Computed values

## GdHO4Si (P2_1/c), 155Gd Mössbauer spectrum
r2SCAN meta-GGA results
Gd Mössbauer isomer shift with respect to a source in SmPd3: 0.55 mm/s
e²qQ for Gd: -8.11 mm/s
EFG tensor eigenvalue Vzz for Gd: -18.4 ×10²¹ V/m²
EFG asymmetry (Gd): 0.90

## gadolinium chloride (Cmcm), 155Gd Mössbauer spectrum
r²SCAN+rVV10 results
Gd Mössbauer isomer shift with respect to a source in SmPd3: 0.61 mm/s
e²qQ for Gd: -4.12 mm/s
EFG tensor eigenvalue Vzz for Gd: -9.37 ×10²¹ V/m²
EFG asymmetry (Gd): 0.21

## AcGdO8V2 (I-4m2), 155Gd Mössbauer spectrum
r2SCAN meta-GGA results
Gd Mössbauer isomer shift with respect to a source in SmPd3: 0.66 mm/s
e²qQ for Gd: -0.81 mm/s
EFG tensor eigenvalue Vzz for Gd: -1.84 ×10²¹ V/m²
EFG asymmetry (Gd): 0.00

## Gd2(SO4)3 (R-3c), 155Gd Mössbauer spectrum
r2SCAN meta-GGA results
Gd Mössbauer isomer shift with respect to a source in SmPd3: 0.60 mm/s
e²qQ for Gd: 1.23 mm/s
EFG tensor eigenvalue Vzz for Gd: 2.80 ×10²¹ V/m²
EFG asymmetry (Gd): 0.00

## Gd2O6U (Immm), 155Gd Mössbauer spectrum
r2SCAN meta-GGA results
Gd Mössbauer isomer shift with respect to a source in SmPd3: 0.57 mm/s
e²qQ for Gd: 1.17 mm/s
EFG tensor eigenvalue Vzz for Gd: 2.67 ×10²¹ V/m²
EFG asymmetry (Gd): 0.41

## Gd3Pt4 (R-3), 155Gd Mössbauer spectrum
r2SCAN meta-GGA results
Gd Mössbauer isomer shift with respect to a source in SmPd3: 0.23 mm/s
e²qQ for Gd: -2.56 mm/s
EFG tensor eigenvalue Vzz for Gd: -5.81 ×10²¹ V/m²
EFG asymmetry (Gd): 0.54

## At6Cs2GdNa (Fm-3m), 155Gd Mössbauer spectrum
r²SCAN+rVV10 results
Gd Mössbauer isomer shift with respect to a source in SmPd3: 0.53 mm/s
e²qQ for Gd: 0.00 mm/s